Computed values

crystal; space group; method; result
Tl2Ac2US6; C2/m; r2SCAN+rVV10; "me*[010] 12 m_0; conduction-band effective mass at 19° from the a axis 13 m_0; electron m* at 19° relative to the a–b plane normal 18 m_0"
GeI2; R-3m; r2SCAN+rVV10; "electron effective mass in the ab plane 0.25 m_0; electron mass parallel to the c-axis 1.9 m_0"
C13H11Br2NO; P-1; r2SCAN+rVV10; "electron effective mass along a 1.9 m_0; effective mass mn* for electrons 22° away from [1−10] 22 m_0"
alpha-potassium nitrate; -; r²SCAN; "electron effective mass along a 2.1 m_0; me*[010] 2.2 m_0; electron mass parallel to the c-axis 2.5 m_0"
C2H8N2; P2_1/c; r2SCAN+rVV10; "effective mass mn* for electrons 11° away from [10−1] 0.56 m_0; me*[010] 0.58 m_0; effective mass mn* for electrons 16° away from [101] 1.4 m_0"
KNaEuTaO5; P4/nmm; r²SCAN; electron effective mass in the ab plane 8.6 m_0
BaSrAl4O8; Imm2; r²SCAN; "electron mass parallel to the c-axis 0.41 m_0; me*[010] 0.44 m_0; electron effective mass along a 0.46 m_0"
Ac2MnO2Se2; P-4m2; r²SCAN; "electron effective mass in the ab plane 0.56 m_0; electron mass parallel to the c-axis 3.2 m_0"
Ra2US6; P4_2/nmc; r2SCAN+rVV10; electron effective mass in the ab plane 4.9 m_0
K3TlF4; I4/mmm; r²SCAN; "electron effective mass in the ab plane 0.70 m_0; electron mass parallel to the c-axis 2.7 m_0"
C10H14N2O6S2; P2_1/c; r2SCAN+rVV10; "me*[010] 1.6 m_0; electron mass parallel to the c-axis 8.4 m_0"
RaPb3O4; P-62c; r²SCAN; "electron effective mass in the ab plane 0.30 m_0; electron mass parallel to the c-axis 0.75 m_0"